Calculations on Nb3Ta4V (space group P4/mmm, No. 123) with r2SCAN yield an E_form of 0.01 eV/atom.